{"formula": "zinc blende cadmium selenide", "sg": "No. 216", "xc": "LDA (VWN)", "calculated lowest direct bandgap [eV]": 0.396, "expt.": "band gap = 1.7 eV (sphalerite, 300 K, direct)"}
{"formula": "orthorhombic GeSi3O8", "sg": "No. 65", "case": "+3.38% [010]/[001] shear strain", "xc": "HSE06@PBE", "calculated lowest direct bandgap [eV]": 5.904}